Calculated properties

Eu2Ag7Zn2In8 [C2/m, #12]; r2SCAN meta-GGA; net magnetic moment μ: 0.00 μB/atom
FeRuP [P4/nmm, #129]; r2SCAN meta-GGA; net magnetic moment μ: 0.00 μB/atom
Mn3RuS6 [R-3, #148]; r2SCAN meta-GGA; net magnetic moment μ: 1.10 μB/atom
Fe2TiIn [P4/mmm, #123]; r2SCAN meta-GGA; net magnetic moment μ: 0.90 μB/atom